Calculated properties

Compound & Space group & Functional & net magnetic moment μ [μ_B/atom] \\
\hline
Ca$_{4}$Ga$_{3}$Si$_{5}$ & Pmm2, orthorhombic & DFT (r2SCAN) & 0.00 \\
BCo$_{2}$Mn & I$\bar{4}$, tetragonal & DFT (r2SCAN) & 1.52 \\